According to PBEsol, Ti2Pt2Au2InAl (space group P-4m2) has a min. optical phonon freq. at Γ (imag. as negative) of 35.28 cm-1.

According to HSE06, CsAlSe2 (cesium aluminum selenide) (space group Immm) (at 8 GPa) has a computed band gap Eg of 3.2 eV.

At the r2SCAN level, Zr5Ir3 intermetallic (space group P6_3/mcm) shows a bulk modulus B of 168 GPa.

According to r2SCAN, Ca2NiCu3Ge4 (space group P-4m2) has a bulk modulus B of 91 GPa.

According to r2SCAN, Ru-99 Moessbauer spectrometry of ScHfRu2 intermetallic (space group Fm-3m) has an isomer shift at Ru nuclei with respect to a metallic Ru absorber of -0.10 mm/s and an eQV_zz(Ru) of 0.00 mm/s.

According to r2SCAN, CoNi5 (space group P-6m2) (remark: without LO-TO splitting) has a highest Γ-point phonon frequency of 302 cm-1.

At the HSE06 level, Sc4RhCo2Zn intermetallic (space group R-3m) shows a computed band gap Eg of 0.0 eV.

At the PBEsol+DMFT at 600 K with a fixed double counting level, Fe2NiB (space group Pnma) shows a proportion of states on the magnetic ions at the poorer edge of the DMFT band gap, defined as 0 if the gap is absent or set by a broad band of 0.00 %.

At the r2SCAN level, YScGa2 intermetallic (space group Amm2) shows a plasma frequency of 3.14 eV, a root mean square (RMS) electron velocity on the Fermi surface of 3.68 ×10⁵ m/s, a resistivity–mean free path product (ρλ) of 19.6 ×10⁻¹⁶ Ω m², a smallest principal plasma frequency of 2.64 eV, a largest intraband plasma frequency of 3.44 eV and a resistivity scaling figure of merit ρλ for the best axis of 16.0 ×10⁻¹⁶ Ω m².

At the HSE06 level, the (011) surface plane of HgC4N3H5Cl2 (space group P2_1/m) (top layer H (out of NH2), then H (out of HCl2), 2 C (out of C3N), CNH (out of HgC2N2H2), CN (out of C3N), Cl (out of HCl2), NH (out of NH2) and H, from the bulk band edges) shows an E_vac − E_VBM of 6.1 eV.

According to r2SCAN, MgIr2Al2 intermetallic (space group P4/mbm) has a plasma frequency of 5.19 eV, a root mean square (RMS) electron velocity on the Fermi surface of 7.97 ×10⁵ m/s, a resistivity–mean free path product (ρλ) of 15.2 ×10⁻¹⁶ Ω m², a smallest principal plasma frequency of 4.72 eV, a largest intraband plasma frequency of 5.41 eV and a resistivity scaling figure of merit ρλ for the best axis of 15.1 ×10⁻¹⁶ Ω m².

According to r2SCAN with HSE06 band edges, a P-for-N substitution in SrSi6N8 (space group Imm2) (site 4c at 0.21 0 0.56) has a zero-phonon line (ZPL) for electron capture at q = +1 of 3.31 eV, an avg. phonon energy (e⁻ capture at q = +1) of 75 meV and a photoluminescence peak energy for radiative recombination of a conduction-band electron with the defect in charge state +1 of 2.58 eV.